Computed values

Formula; Space group; Functional; Remark; Result
Cu3InSe4; I-42m; DFT-r2SCAN; -; "energy above hull 2 meV/atom; cohesive energy 3.41 eV/atom; states at Fermi level 0.72 per eV per atom; unenhanced Sommerfeld coefficient 13.60 mJ/(mol K²); density 5.80 g/cm³"
tetragonal ZrTe; No. 129; PET-OMAD-S (machine-learned potential); doubtful: it relaxed to a cell whose proportions differ from the given one's by over 8%; "lowest optical phonon at the zone centre (negative if imaginary) 66.63 cm⁻¹; mean linear thermal expansion coefficient at 300 K 5.544 10⁻⁶/K; thermal expansion coefficient across the c axis at 300 K 11.69 10⁻⁶/K; thermal expansion coefficient along the c axis at 300 K -6.744 10⁻⁶/K; mean Grüneisen parameter at 300 K 0.264; heat capacity at constant pressure at 300 K 47.96 J/(mol K)"
tetragonal MgHf2Rh2; No. 127; DFT-r2SCAN; -; "energy above hull 61 meV/atom; cohesive energy 5.76 eV/atom; states at Fermi level 0.59 per eV per atom; unenhanced Sommerfeld coefficient 6.90 mJ/(mol K²); density 10.6 g/cm³; formation energy with spin-orbit coupling -0.699 eV/atom"
tetragonal TiPd6In; No. 123; DFT-r2SCAN; -; "energy above hull 0.0 meV/atom; cohesive energy 4.56 eV/atom; states at Fermi level 0.34 per eV per atom; unenhanced Sommerfeld coefficient 6.48 mJ/(mol K²); density 10.82 g/cm³"